Computed values

## Sb$_{2}$Te$_{3}$ (C2/m)
r2SCAN+rVV10 results
total magnetic moment per atom: 0.00 μB/atom

## SnO$_{2}$ (P-31m)
r2SCAN+rVV10 results
total magnetic moment per atom: 0.00 μB/atom